With r²SCAN with HSE06's shift, we obtain for amorphous Hf46Ti29Al14Si11 oxide (remark: a learned potential made the glass) a calculated Tauc gap of 4.262 eV and a refractive index at 633 nm of 2.071.
Calculations on CoRu3 (P-6m2) with DFT-r2SCAN yield a mean on site force constant (Co) of 120 N/m and a mean on site force constant (Ru) of 249 N/m.
With DFT-HSE06, we obtain for Tl2AgAsCl6 (I4/m) a calculated least direct gap of 3.33 eV, a calculated band gap with spin-orbit coupling of 2.35 eV and a calculated least direct gap with spin-orbit coupling of 3.29 eV.
Calculations on cubic Al₃GaN₄ (P4̄3m) with r²SCAN shifted to the HSE06 gap yield an onset of direct absorption at 10 per μm of 5.39 eV, a direct absorption at 589 nm of 0.00 per μm and an efficiency of an ideal solar cell 0.5 μm thick by direct absorption of 0.0 %.
Calculations on hexagonal BrOTl₃ (P6₃/mmc) with r²SCAN+rVV10 yield a nearest neighbours (Tl–O) of 2.53 Å and a nearest neighbours (Tl–Br) of 3.49 Å.
Calculations on rhombohedral NiO₂Zn (R3m) (up-up-down-down spin configuration) with WC yield a calculated band gap of 0.00 eV.
With r²SCAN+rVV10 with HSE06 band edges, we obtain for BiOCl monolayer in contact with Ru (0001) (remark: this method failed a lab check: a barrier's change between two contacts, against spectra) a hole barrier of 3.766 eV.
With r²SCAN+rVV10, we obtain for monoclinic CaCl₈Mg₂Sn (P2/m) an electron density of states mass of 4.8 m_e, an effective density of conduction states at 300 K of 2.6e+20 per cm³, a distance to the next conduction band of 0.12 eV, a hole mass of 1.2 m_e, a hole density of states mass of 2.3 m_e and an effective density of valence states at 300 K of 8.9e+19 per cm³.